Computed values

| Compound | Space group | Functional | Remark | Energy of mixing from CaAl4 and CaGa4 in the I4/mmm structure [meV/atom] |
|---|---|---|---|---|
| Ca2Al7Ga | C222 | r²SCAN | doubtful: the cell and its end members may not have kept one structure | 7.895 |